Simulation summary

LDA run on Mg2CdZnTeSe3 (space group Pmm2, No. 25) finished: unit cell volume (8 atoms) = 214.6 Å³
LDA run on TaWGe2Si2 (space group C2/m, No. 12) finished: unit cell volume = 173.2 Å³, number of formula units Z = 2